Calculations on the 121Sb Mössbauer spectrum of V6AuSb [Pm-3] with r²SCAN yield a Sb isomer shift δ (vs. InSb) of 3.15 mm/s, an eQV_zz(Sb) of -1.01 mm/s, a principal component of the electric field gradient at the antimony site of 2.30 ×10²¹ V/m² and an electric field gradient asymmetry η at the antimony nucleus of 0.00. Calculations on the Mössbauer signal from 121Sb nuclei in Ti₅SiSb₂ [I4/mcm] with r²SCAN yield a Sb isomer shift δ (vs. InSb) of 2.26 mm/s, an eQV_zz(Sb) of -5.52 mm/s, a principal component of the electric field gradient at the antimony site of 12.6 ×10²¹ V/m² and an electric field gradient asymmetry η at the antimony nucleus of 0.88. With r²SCAN, we obtain for the Mössbauer signal from 121Sb nuclei in LuSb₂O₄I [P4/mmm] a Sb isomer shift δ (vs. InSb) of -6.54 mm/s, an eQV_zz(Sb) of 7.36 mm/s, a principal component of the electric field gradient at the antimony site of -16.8 ×10²¹ V/m² and an electric field gradient asymmetry η at the antimony nucleus of 0.00. With r2SCAN+rVV10, we obtain for the 121Sb Mössbauer spectrum of Ba2MgBiSb [Cmc21] a Sb isomer shift δ (vs. InSb) of 1.18 mm/s, an eQV_zz(Sb) of -5.48 mm/s, a principal component of the electric field gradient at the antimony site of 12.5 ×10²¹ V/m² and an electric field gradient asymmetry η at the antimony nucleus of 0.83. With r2SCAN+rVV10, we obtain for the Mössbauer signal from 121Sb nuclei in SbS₂₄Cl₃ [R3m] a Sb isomer shift δ (vs. InSb) of -5.68 mm/s, an eQV_zz(Sb) of 11.41 mm/s, a principal component of the electric field gradient at the antimony site of -26.0 ×10²¹ V/m² and an electric field gradient asymmetry η at the antimony nucleus of 0.00. Calculations on the 121Sb Mössbauer spectrum of Sr2MgBiSb [Cmc21] with r2SCAN+rVV10 yield a Sb isomer shift δ (vs. InSb) of 1.40 mm/s, an eQV_zz(Sb) of -4.32 mm/s, a principal component of the electric field gradient at the antimony site of 9.86 ×10²¹ V/m² and an electric field gradient asymmetry η at the antimony nucleus of 0.48. Calculations on the Mössbauer signal from 121Sb nuclei in IrSbS [Pbca] with r²SCAN yield a Sb isomer shift δ (vs. InSb) of 0.50 mm/s, an eQV_zz(Sb) of -17.55 mm/s, a principal component of the electric field gradient at the antimony site of 40.0 ×10²¹ V/m² and an electric field gradient asymmetry η at the antimony nucleus of 0.11. Calculations on the 121Sb Mössbauer spectrum of Pt7AuBi2Sb2 [I4/mmm] with r²SCAN yield a Sb isomer shift δ (vs. InSb) of 0.51 mm/s, an eQV_zz(Sb) of 8.53 mm/s, a principal component of the electric field gradient at the antimony site of -19.5 ×10²¹ V/m² and an electric field gradient asymmetry η at the antimony nucleus of 0.00.